{"compound": "RhPdAs", "space_group": "No. 129", "method": "r2SCAN+SOC", "conventional cell volume (6 atoms) [Å³]": 93.23, "volume per atom [Å³]": 15.54}
{"compound": "CsBiCdTe₃", "space_group": "No. 63", "method": "hybrid DFT (HSE06)", "unit cell volume (Z = 4) [Å³]": 944.4, "volume per atom [Å³]": 39.35}
{"compound": "ordered Mg₀.₅Cd₀.₅Sc₄Zr", "space_group": "No. 139", "method": "hybrid DFT (HSE06)", "cell volume [Å³]": 574.6, "number of atoms in the cell": 24}
{"compound": "NaAm₃Ti₂Sb₂O₁₄", "space_group": "No. 12", "method": "DFT (r2SCAN)", "cell volume V [Å³]": 552.6, "number of formula units Z": 2}
{"compound": "Ag₆GeSO₈", "space_group": "No. 141", "method": "DFT-PBEsol", "volume of the conventional unit cell [Å³]": 865.6, "number of formula units Z": 4, "volume per atom [Å³]": 13.53}
{"compound": "SnSb₂Te₄", "space_group": "No. 166", "method": "vdW-DF-cx", "conventional cell volume (hexagonal axes, Z = 3) [Å³]": 666.8}
{"compound": "Ta4InGa", "space_group": "C2/m", "method": "DFT (r2SCAN)", "cell volume V [Å³]": 216.7, "number of formula units Z": 2, "volume per atom [Å³]": 18.06}
{"compound": "Li₅AgO₂S", "space_group": "No. 123", "method": "DFT-PBEsol", "unit cell volume (Z = 1) [Å³]": 116.1}
{"compound": "BaAu2SiSe2Te2", "space_group": "C2", "method": "DFT-PBEsol", "cell volume (Z = 2) [Å³]": 462.6}
{"compound": "Ba7NiTa16O48", "space_group": "Cm", "method": "B3LYP", "cell volume V (144 atoms) [Å³]": 2288}
{"compound": "ordered Cd₀.₆Zn₀.₄Te", "space_group": "No. 160", "method": "DFT-PBEsol", "unit cell volume (hexagonal axes) [Å³]": 948.4, "number of atoms in the cell": 30}
{"compound": "CaIr₂Al₁₀", "space_group": "No. 63", "method": "DFT (r2SCAN)", "unit cell volume [Å³]": 842.4, "number of formula units Z": 4}
{"compound": "Ga₂AlBAs₄", "space_group": "No. 8", "method": "MACE-MPA-0 (machine-learned potential)", "cell volume [Å³]": 338.3, "number of formula units Z": 2}
{"compound": "PdCuSi₄", "space_group": "No. 166", "method": "PET-OMat-S (machine-learned potential)", "unit cell volume (hexagonal axes) [Å³]": 281.5, "number of formula units Z": 3}
{"compound": "YAgCuSi₂", "space_group": "No. 119", "method": "PET-OMAD-S (machine-learned potential)", "unit cell volume (10 atoms) [Å³]": 165.9, "volume per atom [Å³]": 16.59}
{"compound": "SrCa3SiGeO8", "space_group": "C2", "method": "r2SCAN+D3(BJ)", "unit cell volume (28 atoms) [Å³]": 387.5}
{"compound": "Fe3CoNi4", "space_group": "Pm", "method": "PET-OMat-S (machine-learned potential)", "unit cell volume [Å³]": 84.68, "number of formula units Z": 1}
{"compound": "Li3VO4", "space_group": "C2/m", "method": "DFT (r2SCAN)", "cell volume V (16 atoms) [Å³]": 131.5, "volume per atom [Å³]": 8.216}
{"compound": "CdCoC₂O₆", "space_group": "No. 148", "method": "DFT-PBE", "cell volume (hexagonal axes) [Å³]": 322.4, "number of formula units Z": 3}
{"compound": "Ca4ClF3At4", "space_group": "I-42m", "method": "r2SCAN+D3(BJ)-ATM", "unit cell volume (24 atoms) [Å³]": 657.2}
{"compound": "CuCl", "space_group": "P4/nmm", "method": "optB88-vdW", "conventional cell volume [Å³]": 76.83, "number of atoms in the cell": 4}
{"compound": "SrPtGe", "space_group": "Pnma", "method": "DFT (r2SCAN)", "volume of the conventional unit cell [Å³]": 258.8, "number of formula units Z": 4}
{"compound": "TiV₂Mo", "space_group": "No. 225", "method": "MS0", "cell volume (Z = 4) [Å³]": 233.7}
{"compound": "cubic NbN", "method": "DFT (LDA)", "conventional cell volume [Å³]": 84.75, "number of atoms in the cell": 8, "volume per atom [Å³]": 10.59}
{"compound": "YScAlN₃", "space_group": "No. 44", "method": "PET-OMat-S (machine-learned potential)", "unit cell volume (12 atoms) [Å³]": 141.0}
{"compound": "SrCa4Si2", "space_group": "C2/c", "method": "DFT (r2SCAN)", "volume of the conventional unit cell [Å³]": 906.1, "number of atoms in the cell": 28}
{"compound": "Zn₂Hg₄S₃Te₃", "space_group": "No. 156", "method": "DFT-PBEsol", "volume of the conventional unit cell [Å³]": 331.9, "number of atoms in the cell": 12, "volume per atom [Å³]": 27.66}
{"compound": "Sc7HfW11SbO48", "space_group": "P1", "method": "DFT (r2SCAN)", "cell volume V [Å³]": 1251, "number of atoms in the cell": 68, "volume per atom [Å³]": 18.40}
{"compound": "Cd2SiO4", "space_group": "Fddd", "method": "rVV10", "volume of the unit cell (56 atoms) [Å³]": 728.0}
{"compound": "Mg2Zr7Pt", "space_group": "P4mm", "method": "DFT (r2SCAN)", "unit-cell volume [Å³]": 222.4, "number of atoms in the cell": 10, "volume per atom [Å³]": 22.24}
{"compound": "Ga₂NAs", "space_group": "No. 160", "method": "DFT-PBE", "unit cell volume (hexagonal axes) [Å³]": 209.2, "number of atoms in the cell": 12}
{"compound": "PdTeSe", "space_group": "No. 31", "method": "optB86b-vdW", "cell volume [Å³]": 139.0, "number of atoms in the cell": 6}